Task: estimate the r2SCAN+U result for Ag2MgMnO4 (P2/m) (at 300 K).
Answer: median free path (heat carriers) 41 nm, median speed (heat carriers) 4.0 km/s and median lifetime (heat carriers) 12 ps

Q: What does r2SCAN+rVV10 give for a film of Pd(001) on β-YF3-structured YF$_{3}$(010) (remark: this method failed a lab check: a work of adhesion's change between two substrates)?
A: The work of separation is 0.520 J/m², the work of adhesion (at most twice the metal's surface energy) is 0.520 J/m² and the contact angle is 139 degrees.